First-principles data

Task: estimate the r²SCAN result for a calcium-on-lanthanum substitution in a-O₆₃.₆₄La₁₈.₁₈Si₁₈.₁₈ (avg. over sites) (remark: the same calculation in HSE06 failed its lab check; a learned potential made the glass).
Answer: transition level above valence band (0/-1) 0.49 eV

Q: What does HSE give for Ti on Hf's site next to a vacancy of O in monoclinic HfO2 [P21/c]?
A: The transition level above valence band (-1/-2) is 5.20 eV and the transition level below conduction band (-1/-2) is 0.49 eV.

Q: What does HSE give for a fluorine-on-oxygen substitution in rhombohedral Li₂TaNbO₆ [R3] (Wyckoff site 9b, x = 0.05, y = 0.34, z = 0.78) (remark: further charges may be stable)?
A: The transition level above valence band (+1/0) is 4.44 eV and the transition level below conduction band (+1/0) is 0.71 eV.

Task: estimate the HSE result for Al on Cu's site in CuAlTe2 [I-42d] (remark: further charges may be stable).
Answer: transition level above valence band (+2/0) 1.11 eV, transition level below conduction band (+2/0) 1.16 eV, transition level above valence band (0/-1) 2.21 eV, transition level below conduction band (0/-1) 0.05 eV, transition level above valence band (-1/-4) 2.23 eV and transition level below conduction band (-1/-4) 0.03 eV

Q: What does DD-RSH-CAM give for a tellurium vacancy defect in trigonal BaGeTeO₆ [P312]?
A: The transition level above valence band (-2/-4) is 6.12 eV, the transition level below conduction band (-2/-4) is 0.94 eV, the transition level above valence band (-4/-6) is 6.81 eV and the transition level below conduction band (-4/-6) is 0.24 eV.

Task: estimate the r2SCAN with HSE06 band edges result for a chlorine-on-oxygen substitution in breyite (CaSiO₃) (2i position, fractional coordinates 0.41, 0.38, 0.41).
Answer: transition level above valence band (+1/-1) 4.70 eV and transition level below conduction band (+1/-1) 1.89 eV

Task: estimate the PBE0 result for a fluorine–nitrogen defect pair (F_O–N_O) in beta-Ga₂O₃ [C2/m].
Answer: transition level above valence band (+2/+1) 1.57 eV and transition level above valence band (+1/0) 2.20 eV

Q: What does r²SCAN give for gold in an interstitial position in a-Si₄₀N₄₀O₂₀ (avg. over sites) (remark: the same calculation in HSE06 failed its lab check in oxides; a learned potential made the glass)?
A: The transition level above valence band (+2/+1) is -0.63 eV, the transition level above valence band (+1/0) is 1.67 eV, the transition level above valence band (0/-1) is 1.50 eV and the transition level above valence band (+1/-1) is 1.58 eV.

Task: estimate the r2SCAN with HSE06 band edges result for an arsenic self-interstitial in trigonal CaMg₂As₂ [P-3m1] (remark: further charges may be stable).
Answer: transition level above valence band (+3/+2) 0.06 eV, transition level below conduction band (+3/+2) 1.85 eV, transition level above valence band (+2/+1) 0.29 eV, transition level below conduction band (+2/+1) 1.61 eV, transition level above valence band (+1/-1) 0.67 eV and transition level below conduction band (+1/-1) 1.23 eV

Q: What does r²SCAN give for a fluorine–silicon defect pair (F_C–Si_C) in 4H-SiC?
A: The transition level above valence band (+3/+1) is 0.14 eV, the transition level above valence band (+1/0) is 2.33 eV and the transition level above valence band (0/-1) is 2.67 eV.

Task: estimate the r2SCAN with HSE06 band edges result for N on O's site in Sr6CaHf(BO3)6 [R-3] (site 18f at 0.04 0.16 0.38).
Answer: transition level above valence band (+1/0) 0.63 eV, transition level below conduction band (+1/0) 5.83 eV, transition level above valence band (0/-1) 2.35 eV and transition level below conduction band (0/-1) 4.11 eV

Q: What does HSE give for a chlorine-on-oxygen substitution in monoclinic YScO₂(O₂) [Cm] (at (0.78, 0, 0.66), Wyckoff 2a)?
A: The transition level above valence band (+1/-1) is 2.39 eV and the transition level below conduction band (+1/-1) is 3.06 eV.

Q: What does DD-RSH-CAM give for a zinc-on-lithium substitution in hexagonal LiMg₄Os₂H₁₃ [P6₃/mmc]?
A: The transition level above valence band (+1/-1) is 4.33 eV and the transition level below conduction band (+1/-1) is 1.48 eV.

Q: What does r2SCAN with HSE06 band edges give for La vacancy in beta-La2WO6 [P212121] (site 4a at 0.24 0.05 0.17) (remark: further charges may be stable)?
A: The transition level above valence band (+3/+2) is 0.69 eV, the transition level below conduction band (+3/+2) is 4.06 eV, the transition level above valence band (+2/+1) is 0.95 eV, the transition level below conduction band (+2/+1) is 3.79 eV, the transition level above valence band (+1/0) is 1.55 eV and the transition level below conduction band (+1/0) is 3.19 eV.

Task: estimate the DD-RSH-CAM result for a nitrogen-on-oxygen substitution in orthorhombic NaW₂O₅(AsO₄) [P2₁2₁2₁] (at (0.1, 0.75, 0.2), Wyckoff 4a) (remark: further charges may be stable).
Answer: transition level above valence band (+3/-1) 2.81 eV and transition level below conduction band (+3/-1) 1.88 eV

Task: estimate the r2SCAN with HSE06 band edges result for a hydrogen self-interstitial in orthorhombic Na₂CuH₃ [Cmce].
Answer: transition level above valence band (+1/0) 1.74 eV, transition level below conduction band (+1/0) 1.91 eV, transition level above valence band (0/-1) 1.82 eV and transition level below conduction band (0/-1) 1.82 eV